First-principles data

Compound, Symmetry, Case, Method, Remark, Result
arsenic impurity on the Si site at the 4H-SiC(0001)/Ti3SiC2(0001) interface, -, areal density 3.05 × 10¹⁴ cm⁻², DFT (r2SCAN), a lone dopant may differ; an idealized interface; this method failed its lab check on Si and Ge, "ΔE(X_Si, 4H-SiC bulk) vs. main interface site 1.93 eV; energy difference between the impurity on an Si site in the fifth atomic layer of 4H-SiC and at the main interface site, E_layer 5 − E_interface 1.68 eV; E_rel (X_Si, layer 3 of 4H-SiC) vs. main interface site 1.34 eV; energy of the impurity substituting for Si in the first atomic layer of 4H-SiC, relative to the main interface site 0.00 eV; relative energy (Si site in bulk-like Ti3SiC2 vs. main interface site) -2.10 eV"
orthorhombic In2RuLa5, No. 55, -, DFT (r2SCAN), -, volume-normalised absorption cross-section of a small spherical particle in water over 400–700 nm 17 μm²/μm³; volume-normalised absorption cross-section of a small spherical particle in water over 700–1350 nm 5.8 μm²/μm³